Simulation summary

- La2O2(SO4) (C2/c): r2SCAN+D4 unit cell volume (Z = 4) 491.0 Å³
- La3Zn2Sn2 (Immm): TM unit cell volume 386.8 Å³, number of formula units Z 2
- Ca5SrP4 (No. 10): LAK unit cell volume 278.8 Å³, number of atoms in the cell 10, volume per atom 27.88 Å³
- C11b NbSi2 (I4/mmm): DFT-PBEsol unit cell volume (6 atoms) 86.80 Å³